[DFT-r2SCAN] CuLaPd4Sn2 [R-3m]: plasma frequency = 5.18 eV, rms Fermi velocity = 6.08 ×10⁵ m/s, resistivity times mean free path = 11.9 ×10⁻¹⁶ Ω m², lowest plasma frequency = 3.20 eV, highest plasma frequency = 5.93 eV, resistivity times mean free path along best axis = 9.17 ×10⁻¹⁶ Ω m²
[DFT-r2SCAN] Cu6MgSr2Zn [C2/m]: states at the Fermi level per eV per atom of its element (Sr 4d) = 0.67, states at the Fermi level per eV per atom of its element (Cu 3d) = 0.089, states at the Fermi level per eV per atom of its element (Zn 3d) = 0.012
[DFT-r2SCAN] ScSnTa [P4/nmm]: mean spins with what they induce (Sc) = 0.40 μB
[DFT-r2SCAN] CSeV2 [P63/mmc]: resistivity times mean free path along worst axis = 36.3 ×10⁻¹⁶ Ω m²
[DFT-r2SCAN] PtSi/Si(110) Schottky junction, with segregated Bi: interface energy = 0.94 J/m²
[DFT-r2SCAN] CaIrLa3 [P21]: calculated band gap = 0.00 eV
[DFT-PBEsol] Cd4NaO4 [I4/m]: net moment = 0.00 μB/atom
[DFT-r2SCAN] Ir3Rh2 [I4/mmm] (remark: metallic, and in good metals electrons carry most of the heat): bulk over shear modulus = 1.64, longitudinal sound speed = 5.76 km/s, transverse sound speed = 3.34 km/s, mean sound speed = 3.71 km/s, Debye temperature = 458 K, minimum lattice thermal conductivity = 1.2 W/(m K)
[DFT-r2SCAN] Ba2O4Pt [I4/mmm]: net moment = 0.03 μB/atom
[DFT-HSE06] CdZn2Te3 [Cmc21], Bi substituting for Te (next to 1 Cd and 3 Zn), 1 in 18: calculated widest gap near the Fermi level = 1.325 eV, calculated gap between filled and empty levels = 0.000 eV, largest spin moment on one atom = 0.197 μB
[DFT-r2SCAN] AlCu2GaNi2Ti2 [P-4m2]: elastic constant (C11) = 285 GPa, elastic constant (C12) = 67.7 GPa, elastic constant (C13) = 148 GPa, elastic constant (C33) = 205 GPa, elastic constant (C44) = 109 GPa, elastic constant (C66) = 29.0 GPa
[DFT-r2SCAN] BaH9Os [P63/mmc]: states at the Fermi level = 0.10 per eV per atom
[DFT-HSE06] Mg3O8V2 [Cmce], Ge(V), 1 out of 4 (remark: doubtful: it includes the strain energy of another functional's geometry): substitution energy = 5.43 eV
[revTPSS] filled skutterudite CaFe4Sb12: spin moment of Fe = 0.59 μB
[r²SCAN+rVV10] Fm-3m Pd(111)/I41/amd TiO2(101) interface, coincidence cell 2: shortest distance across = 2.08 Å, interface dipole = 0.00682 eV
[DFT-r2SCAN] GeHfNb2 [Cmcm]: elastic constant (C11) = 205 GPa, elastic constant (C12) = 87.2 GPa, elastic constant (C13) = 166 GPa, elastic constant (C22) = 315 GPa, elastic constant (C23) = 106 GPa, elastic constant (C33) = 221 GPa
[DFT-r2SCAN] KZnPuO5 [C2/c]: sizes of spin moments (with spin-orbit coupling, Pu) = 1.04 μB
[DFT-HSE06] 4H-SiC [P63mc], P on C's site next to interstitial H: transition level above valence band (+2/0) = 1.14 eV, transition level below conduction band (+2/0) = 2.00 eV
[DFT (LDA)] Ir5Ta [Cmmm], (010) surface, slab thickness = 17.4 Å: work function = 4.67 eV
[r²SCAN + SOC] Ba2O6PdTi [Fm-3m], holes (remark: The undoped crystal's own electrons and holes change the coefficient by 10 μV/K or more up to 10¹⁹ per cm³ at 600 K and up to 10²⁰ at 900 K, and the second set's often at heavier doping and lower temperature too. Those values, of which some even have their sign reversed, hang on the gap, and on giving electrons and holes the same relaxation time. r2SCAN usually makes a gap too narrow. HSE06 gives these bands a gap of 2.05 eV): Seebeck coefficient at 300 K (doping 1e+18 per cm³) = 747 μV/K, Seebeck coefficient at 300 K (doping 1e+19 per cm³) = 549 μV/K, Seebeck coefficient at 300 K (doping 1e+20 per cm³) = 353 μV/K, Seebeck coefficient at 300 K (doping 1e+21 per cm³) = 176 μV/K
[DFT-r2SCAN] amorphous SiO2 on GaN (remark: a learned potential made the glass): insulator density = 2.308 g/cm³, insulator's optical permittivity = 2.179
[r²SCAN+rVV10 with HSE06 band edges] R-3 ZnPdF6(0001) on P63/mmc WSe2(0001): valence offset (film less substrate) = -3.40 eV, conduction offset (film less substrate) = -0.92 eV
[DFT-r2SCAN] CuZnSnO4 [Imma], at 600 K: lattice thermal conductivity = 8.5 W/(m K), isotopically pure lattice thermal conductivity = 8.6 W/(m K), lattice thermal conductivity in 100 nm grains = 5.3 W/(m K), lattice thermal diffusivity = 2.5 mm²/s, isochoric heat capacity = 3.35 MJ/(m³ K), heat capacity weighted anharmonic linewidth percent of frequency = 3.0
[DFT-HSE06] ZrMn2O6 [P-31m], at 2.5 GPa (remark: not the ground state): largest spin moment on one atom = 2.699 μB
[DFT-r2SCAN] PRu [Pnma], neutral V(P), phosphorus chemical potential at its upper limit: unrelaxed formation energy = 3.77 eV
[DFT-r2SCAN] Co9HfTa2 [R-3m]: electrons per atom (filled shells, Hf 5d) = 3.1, band centre from the Fermi level (filled shells, Hf 5d) = -2.90 eV, electrons per atom (filled shells, Ta 5d) = 4.1, band centre from the Fermi level (filled shells, Ta 5d) = -2.62 eV, electrons per atom (filled shells, Co 3d) = 7.8, band centre from the Fermi level (filled shells, Co 3d) = -2.82 eV
[r²SCAN+U] CuO10U3 [P-1]: volume = 14.7 Å³/atom
[DFT-r2SCAN] AlF6In [R-3]: volume = 12.5 Å³/atom
[DFT-r2SCAN] Al6MgPd3 [P21/m]: permittivity at 633 nm (ε1) = -1.8, permittivity at 633 nm (ε2) = 23
[PBEsol+DMFT at 600 K, paramagnetic] Cu4Nb3O12W [R-3], double counting: following, bands: pbesol, kelvin: 600: paramagnet's gap by DMFT = 0.0 eV, mass enhancement by DMFT = 1.06, electronic heat capacity coefficient γ by DMFT, per formula unit = 15.8 mJ/(mol K²), paramagnet's largest lasting local moment along one axis by DMFT = 0.07 μB, largest instantaneous local moment along one axis by DMFT = 1.41 μB
[DFT-PBEsol] Ge2Pt2U [P4/nmm]: volume = 18.1 Å³/atom
[r²SCAN+U] BaO16V8 [P-1]: field gradient Vzz (Ba) = 5.81 ×10²¹ V/m², field gradient's asymmetry (Ba) = 0.84, quadrupole coupling size (Ba) = 33.2 MHz, highest NQR line (Ba) = 18.4 MHz